According to SG4, monoclinic Al₆Te₅Se₃ (space group Pm, monoclinic) (remark: doubtful: it includes the strain energy of another functional's geometry) has a mixing energy relative to Al₃Se₄ and Al₃Te₄ in the R-3m structure of 42.02 meV/atom.